Computed values

| Compound | Symmetry | Method | Hyperbolic window width [eV] | ⟨ε_2^inter⟩ (800–2500 nm) |
|---|---|---|---|---|
| ScZnIn | P6₃mc, No. 186 | r2SCAN meta-GGA | 0.00 | 28 |